DFT results

* RbBiH (P-1): MACE-MPA-0+D3(BJ) (machine-learned potential) unit cell volume 183.2 Å³, number of atoms in the cell 6
* W2O5 (tungsten pentoxide) (Pmma): r2SCAN+U volume of the conventional unit cell 188.0 Å³, number of atoms in the cell 14, volume per atom 13.43 Å³